Calculated properties

Q: What does LDA give for Cs2 I6 Li1 Sb1 (P4/mmm)?
A: The volume of the unit cell is 398.8 Å³ and the number of atoms in the cell is 10.

Q: What does MACE-MPA-0 (machine-learned potential) give for O6 Pb2 Ti1 Zr1 (Amm2)?
A: The cell volume V is 287.8 Å³ and the number of atoms in the cell is 20.